DFT results

With r2SCAN, we obtain for Eu2Pt2In in C2/c a resistivity times mean free path along worst axis of 39.1 ×10⁻¹⁶ Ω m² and a spin polarisation of current of -4 %.